compound & space group & case & theory & remark & result \\
\hline
BiFe6Sc12 & Im-3 & - & r2SCAN & - & mean Bader basin volume (Sc) 14.7 Å³; mean Bader basin volume (Fe) 26.2 Å³; mean Bader basin volume (Bi) 42.9 Å³ \\
Ba2MgAg4Ge3 & P-4m2 & - & r2SCAN & - & absorption of a small sphere in water (400 to 700 nm) 24 μm²/μm³; absorption of a small sphere in water (700 to 1350 nm) 6.9 μm²/μm³ \\
AuPt2Zn8 & Immm & - & r2SCAN & - & bulk modulus 121 GPa \\
AuBaGeZn2 & I4mm & - & r2SCAN & - & root mean square Fermi speed 0.78 ×10⁶ m/s; coupling weighted logarithmic mean phonon energy 8.8 meV; coupling weighted root mean square phonon energy 11 meV; lambda times mean square phonon energy 59 meV²; phonon energy below which half of lambda lies 8.4 meV; highest phonon energy 23 meV \\
S4SbTi & P2/m & - & r2SCAN+rVV10 & - & energy of formation -0.84 eV per atom \\
As4Ga4SZn & R3m & - & an optimally tuned hybrid with spin-orbit coupling & - & calculated band gap 1.49 eV \\
cubic Laves phase W2Zr & - & (111) surface, W-terminated, with Zr beneath & r2SCAN & - & work function 3.22 eV \\
Ga2LuPt2Sr & P-3m1 & - & PBEsol & - & density of states within about 0.2 eV of the Fermi level 0.522 states/eV per atom; shear modulus (Hill average) 31.43 GPa; Young's modulus (Hill average) 83.85 GPa; elastic constant C11 162.3 GPa; elastic constant C12 89.85 GPa; elastic constant C13 52.89 GPa \\
AlGa3U2 & P-6m2 & - & r2SCAN, for the best-conducting or the mean polarisation & above a zero of ε1 at 0.36 eV that is too damped to count & energy of the lowest plasmon for the best-conducting or the mean polarisation 14.21 eV \\
AsB2P & Cm & - & LDA & - & volume 12.3 Å³ per atom \\
GaPSeS3 & P1 & Ga vacancy, in the growth that favours it most & r2SCAN with HSE06 band edges & further charges may be stable & formation energy with Fermi level at valence band top (charge +3) 0.63 eV; formation energy with Fermi level at valence band top (charge +2) 1.01 eV; formation energy with Fermi level at valence band top (charge +1) 1.16 eV; formation energy with Fermi level at valence band top (charge 0) 2.18 eV; formation energy with Fermi level at valence band top (charge -1) 3.15 eV; formation energy with Fermi level at valence band top (charge -2) 5.17 eV \\
Br3Ca2Cl4Cs4I & Amm2 & -1% strain applied along the [010] axis & RS-DDH & doubtful: differences from other cells or methods may come from unequal k-meshes, smearings or other settings & calculated band gap 6.88 eV \\
LiLuTe2 & P3m1 & - & PBEsol & - & density 6.193 g/cm³; mean distance to the nearest neighbour 2.788 Å; lattice constant a 4.268 Å; lattice constant c 7.430 Å; mean distance from the Lu site to its 6 nearest neighbours 3.008 Å \\
LaRb2SSbTe3 & Pm & - & PET-OMat-S+D3(BJ) (machine-learned potential) & - & lowest optical phonon at the zone centre (negative if imaginary) 35.28 cm⁻¹ \\
NbO4Ti & C2/m & - & r2SCAN+U & - & electron mass (along b) 0.99 m_e; electron mass (at 6° from a) 3.9 m_e; electron mass (at 6° from the normal to the ab plane) 4.8 m_e \\
Au2Si3Y3 & Cmcm & - & r2SCAN & - & volume 20.2 Å³ per atom \\
C2CaK2O6 & R-3m & - & rev-vdW-DF2 & - & isotropic shear modulus 23.0 GPa; isotropic Young's modulus 60.2 GPa; isotropic Poisson's ratio 0.307; elastic constant C11 127 GPa; elastic constant C12 41.1 GPa; elastic constant C13 31.4 GPa \\
MgCd2Zn2Se5 & I-4m2 & on the lattice of MgHg2Zn2Se5 & HSE06 & - & lowest optical phonon at the zone centre (negative if imaginary) 39.04 cm⁻¹ \\
Cs2GeLi2O4 & P-1 & electrons in the conduction band & HSE06+SOC & - & highest power factor over relaxation time (300 K) 2.6 ×10¹⁰ W/(m K² s); highest power factor over relaxation time (600 K) 7.3 ×10¹⁰ W/(m K² s); highest power factor over relaxation time (900 K) 13 ×10¹⁰ W/(m K² s) \\
Al7Zr6 & R-3m & - & r2SCAN & - & states at the Fermi level per eV per atom of its element (Zr 4d) 0.87; states at the Fermi level per eV per atom of its element (Al 3p) 0.091 \\
CGa2Mo2 & P63/mmc & - & r2SCAN & - & colour CIELAB (L*) 78; colour CIELAB (a*) 0.00; colour CIELAB (b*) 1; colour CIELAB (C*) 2 \\
CdHgS2 & Pna21 & Co replacing Cd (Co_Cd) & r2SCAN+rVV10 with HSE06 band edges & - & transition level above valence band (+1/0) 0.13 eV; transition level below conduction band (+1/0) 1.20 eV \\
CuMg & Pm-3m & - & r2SCAN & - & electrons per atom (filled shells, Cu 3d) 9.9; band centre from the Fermi level (filled shells, Cu 3d) -3.18 eV \\
ZrTaC2 & P4/mmm & - & r2SCAN & - & plasma frequency 6.42 eV; rms Fermi velocity 8.38 ×10⁵ m/s; resistivity times mean free path 10.2 ×10⁻¹⁶ Ω m²; lowest plasma frequency 6.29 eV; highest plasma frequency 6.67 eV; resistivity times mean free path along best axis 9.48 ×10⁻¹⁶ Ω m² \\